Pt<sub>3</sub>NiMg<sub>4</sub> (space group I4/mmm, #139) was studied in r2SCAN meta-GGA, where its E_above_hull equals 42 meV atom⁻¹, its atomization energy per atom equals 4.27 eV/atom, its density of states at the Fermi energy equals 0.35 per eV per atom, its band value of the electronic specific heat coefficient equals 6.64 mJ/(mol K²), its density equals 10.22 g cm⁻³ and its formation energy with SOC equals -0.669 eV/atom.
Fe<sub>4</sub>RuTa (space group F-43m, #216) was studied in PBEsol+DMFT, where its Sommerfeld parameter γ equals 116.04 mJ/(mol K²).